| Formula | Space group | Method | Average nearest-neighbor distance around Ge (CN = 6) [Å] |
|---|---|---|---|
| triclinic Si₅Ge₃N₁₆ | P1̄ | hybrid DFT (HSE06) | 1.973 |